Calculated properties

r²SCAN+U and HSE06 run on cobalt titanium oxide CoTi2O5 (space group C2/c, monoclinic) finished: largest ω_LO among the polar modes = 882 cm⁻¹
r²SCAN and r²SCAN+rVV10 run on Ba6Te5S (space group C2/m) finished: largest ω_LO among the polar modes = 175 cm⁻¹
r²SCAN and r²SCAN+rVV10 run on CdInPS (space group R3m, rhombohedral) finished: largest ω_LO among the polar modes = 348 cm⁻¹
r2SCAN meta-GGA run on O6RhSbSr2 (space group P2_1/c, monoclinic) finished: largest ω_LO among the polar modes = 698 cm⁻¹
r2SCAN meta-GGA run on Dy2S3 (space group Pnma) finished: largest ω_LO among the polar modes = 345 cm⁻¹
r2SCAN meta-GGA run on AsFeP (space group Pmn2_1, orthorhombic) finished: largest ω_LO among the polar modes = 486 cm⁻¹
r²SCAN and r²SCAN+rVV10 run on magnesium indium gallium selenide MgInGaSe4 (space group I-4, tetragonal) finished: largest ω_LO among the polar modes = 311 cm⁻¹
r2SCAN meta-GGA run on Zn3B7O13Cl (space group R3c) finished: largest ω_LO among the polar modes = 1415 cm⁻¹